DFT results

Q: What does r2SCAN give for trigonal ScRh2Sn2 (space group P-3m1)?
A: The total spin moment is 0.00 μB/formula unit.

Q: What does r²SCAN-L give for cubic USi3 (uranium trisilicide) (space group Pm-3m)?
A: The magnetic moment per formula unit is 0.00 μB.

Task: estimate the BLYP result for tetragonal FeCoSi2 (space group P4/mmm) (remark: another spin order may be lower).
Answer: net moment 1.01 μB per formula unit

Q: What does optB86b-vdW give for trigonal ZrBCl (space group P-3m1)?
A: The total magnetic moment is 0.00 μB per formula unit.

Q: What does r2SCAN give for TcBe3 (space group Pm-3m)?
A: The net moment per formula unit is 0.43 μB.

Q: What does PBE+U give for monoclinic KCoAs3O9 (space group Cc) (remark: another spin order may be lower)?
A: The net moment is 3.00 μB/formula unit.

Q: What does r2SCAN give for ZnV4O11 (space group C2/m)?
A: The net moment is 0.00 μB/formula unit.

Task: estimate the r2SCAN result for orthorhombic Fe2PtNi (space group Pmmm).
Answer: total magnetic moment per formula unit 7.20 μB

Task: estimate the WC result for monoclinic RuRhCo2Ni (space group Cm) (remark: another spin order may be lower).
Answer: net moment 3.23 μB per formula unit

Task: estimate the r2SCAN result for rhombohedral Tl2Sn2S5 (space group R3).
Answer: net moment 0.00 μB/formula unit

Task: estimate the PBEsol result for monoclinic Ir10CoNi (space group Cm) (remark: another spin order may be lower).
Answer: total spin moment per formula unit 2.12 μB

Task: estimate the r2SCAN result for rhombohedral TiNbPd8 (space group R-3m).
Answer: magnetic moment 0.00 μB per formula unit

Task: estimate the r²SCAN+U result for triclinic MnInCr2O6 (space group P1).
Answer: magnetic moment 0.00 μB per formula unit

Task: estimate the r2SCAN result for rhombohedral Ba8Sr6Ir (space group R-3).
Answer: net magnetic moment 1.1 μB per formula unit

Task: estimate the PBE+U result for orthorhombic Mn2SiO5 (space group Cmc2_1) (remark: another spin order may be lower).
Answer: magnetic moment 8.0 μB/formula unit

Q: What does r2SCAN give for La4Ag (space group I4/m)?
A: The magnetic moment is 0.00 μB per formula unit.

Q: What does r2SCAN give for TiSi2-type titanium digermanide?
A: The magnetic moment is 0.00 μB/formula unit.

Q: What does LDA give for hexagonal VInO3 (space group P6_3/mmc) (remark: another spin order may be lower)?
A: The total magnetic moment is 2.00 μB/formula unit.

Q: What does r²SCANh give for tetragonal Ti2Al (space group I4/mmm)?
A: The net moment per formula unit is 0.00 μB.

Q: What does PBE give for Na4MnNiCl8 (space group P2/m) (remark: another spin order may be lower)?
A: The total spin moment is 7.0 μB per formula unit.

Q: What does PBEsol give for Zr2Mo2C3 (space group C2/m)?
A: The net moment is 0.00 μB/formula unit.

Task: estimate the r2SCAN result for orthorhombic MgB4 (magnesium tetraboride) (space group Pnma).
Answer: total spin moment 0.00 μB per formula unit

Q: What does PBEsol give for Pb2FeHgO4 (space group P4/mmm) (remark: another spin order may be lower)?
A: The magnetic moment per formula unit is 3.08 μB.

Task: estimate the r2SCAN result for orthorhombic YFeSi (space group Pnma).
Answer: total magnetic moment per formula unit 0.00 μB

Task: estimate the r2SCAN result for triclinic NaV4Mn3O12 (space group P-1) (remark: another spin order may be lower).
Answer: magnetic moment per formula unit 18.0 μB

Task: estimate the r²SCAN+rVV10 result for C6H16P2O4 (space group P-1).
Answer: total magnetic moment 0.00 μB/formula unit

Task: estimate the vdW-DF2 result for triclinic MnCr2Te4 (space group P-1).
Answer: net moment 0.00 μB/formula unit

Q: What does r2SCAN give for monoclinic SrPt2Ge2 (space group P2_1/c)?
A: The magnetic moment per formula unit is 0.00 μB.

Task: estimate the PBEsol+U+SOC result for tetragonal Cu2MnSiSe4 (space group I-42m) (remark: other calculations of this phase find no net moment).
Answer: net moment per formula unit 5.00 μB

Q: What does r2SCAN give for monoclinic Cu2PtRuO5 (space group P2/m) (remark: the magnetic order is undecided)?
A: The total magnetic moment is 0.08 μB/formula unit.

Q: What does r2SCAN give for sodalite-type Na4Ga3Ge3O12(BH4)?
A: The total spin moment per formula unit is 0.00 μB.

Task: estimate the r2SCAN result for TlAcO3 (space group P21/m).
Answer: magnetic moment 0.00 μB per formula unit